Calculated properties

Formula; Functional; Cell volume [Å³]; Number of atoms in the cell; Volume per atom [Å³]
PbCl2-type BaF2; rev-vdW-DF2; 218.0; 12; 18.16